crystal & symmetry & method & result \\
\hline
rhombohedral Li4TaCo3O8 & R-3m, #166 & vdW-DF2 & cell volume (hexagonal axes, 48 atoms) 480.6 Å³; volume per atom 10.01 Å³ \\
tetragonal HfN2 (hafnium dinitride) & I4/mcm, #140 & DFT (r2SCAN) & unit cell volume 116.9 Å³; number of atoms in the cell 12 \\
tetragonal Y3Hg2Ga & P4/mmm, #123 & DFT (LDA) & unit-cell volume 138.2 Å³; number of atoms in the cell 6 \\
orthorhombic Mg3ZrPt2 & Pmc2_1, #26 & DFT (r2SCAN) & cell volume V (12 atoms) 223.9 Å³ \\